DFT results

Within r2SCAN meta-GGA, Ag2 Au1 In1 (P-3m1) is found to have a cell volume V of 75.62 Å³, a number of atoms in the cell of 4 and a volume per atom of 18.91 Å³. Within r2SCAN meta-GGA, Cd6 Se7 Zn1 (R3m) is found to have a cell volume V (hexagonal axes) of 1174 Å³ and a number of formula units Z of 3. TiPd austenite was studied in MEAM (force field), where its cell volume V (2 atoms) equals 31.21 Å³. Within r2SCAN meta-GGA, Ru2 Ta1 Ti1 (Fm-3m) is found to have a cell volume V of 242.0 Å³ and a number of atoms in the cell of 16. Ba1 Ga1 H1 Sn1 (P3m1) was studied in r2SCAN meta-GGA, where its cell volume V equals 97.08 Å³, its number of atoms in the cell equals 4 and its volume per atom equals 24.27 Å³. Within HSE06 hybrid DFT, Ti6AgSn2 (P-62m) is found to have a cell volume V of 163.3 Å³ and a number of atoms in the cell of 9. Within r2SCANh, Ag1 In2 La3 Se8 (I-42d) is found to have a cell volume V (112 atoms) of 3160 Å³. Ge2 Pb1 Si1 (Cm) was studied in PET-OMAD-S (machine-learned potential), where its cell volume V equals 413.7 Å³, its number of atoms in the cell equals 16 and its volume per atom equals 25.85 Å³. α-sodium disulfide was studied in PET-MAD-S 1.6 (machine-learned potential), where its cell volume V equals 267.0 Å³ and its number of atoms in the cell equals 12. Within rigid-ion Morse (force field), NiAs-type barium oxide is found to have a cell volume V of 83.57 Å³ and a number of formula units Z of 2. Within BEEF-vdW, Au1 Sb1 Sn1 (R-3m) is found to have a cell volume V (hexagonal axes) of 509.2 Å³ and a number of atoms in the cell of 18. Within SevenNet-l3i5 (machine-learned potential), Al1 C1 Mo1 Nb1 (P-6m2) is found to have a cell volume V of 114.2 Å³, a number of atoms in the cell of 8 and a volume per atom of 14.27 Å³. Within HSE06 hybrid DFT, Li2Ca2SbBi (P-6m2) is found to have a cell volume V of 152.5 Å³ and a number of atoms in the cell of 6. Within SevenNet-0 (machine-learned potential), Ag2 Au1 Sc1 (P4mm) is found to have a cell volume V of 75.86 Å³ and a number of atoms in the cell of 4. Cu2 Pt1 Sc2 (I4/mmm) was studied in DFT (PBEsol), where its cell volume V (Z = 2) equals 156.7 Å³. Within r2SCAN+rVV10, Ba1 Ce1 Cl8 Tl2 (Pmmm) is found to have a cell volume V (12 atoms) of 359.5 Å³.